[DFT (r2SCAN)] AlScCaSiO6 (P21/c): magnetic moment = 0.00 μB per atom
[r²SCAN+rVV10] ZrMnSe3 (P21/m): magnetic moment = 0.02 μB per atom
[WC] NiCoLa2 (P-6m2), (4,4) superlattice (remark: doubtful): magnetic moment = 0.09 μB per atom
[DFT-PBEsol] Fe4Co3PtNi2 (P4mm), (110) surface, 4.0 Å film (remark: doubtful): magnetic moment = 1.81 μB per atom